* Ni7Te (I4/m): r²SCAN unit cell volume 825.6 Å³, number of formula units Z 8
* F6PbSr (R-3, No. 148): r²SCAN volume of the conventional unit cell (hexagonal axes, Z = 3) 325.0 Å³
* BaIn2Y (P4/mmm, No. 123): r²SCAN unit-cell volume (Z = 1) 128.1 Å³, volume per atom 32.02 Å³
* TiWCo3Ni3 (Pmm2): PET-OMat-S (machine-learned potential) volume of the unit cell (Z = 1) 93.25 Å³
* C4CaMgO12Sr2 (Pm, No. 6): SevenNet-l3i5 (machine-learned potential) unit cell volume (20 atoms) 243.1 Å³
* GdIBr (R3m): r²SCAN cell volume V (hexagonal axes) 314.8 Å³, number of atoms in the cell 9, volume per atom 34.98 Å³
* CsK2As (Fm-3m): r²SCAN+rVV10 unit cell volume 548.0 Å³, number of atoms in the cell 16
* CaLaAuCu (F-43m): PBEsol unit-cell volume 375.6 Å³, number of atoms in the cell 16